1. La2LuAlO6 in R-3, No. 148: PET-OMat-S (machine-learned potential) unit cell volume (hexagonal axes) 387.1 Å³, number of atoms in the cell 30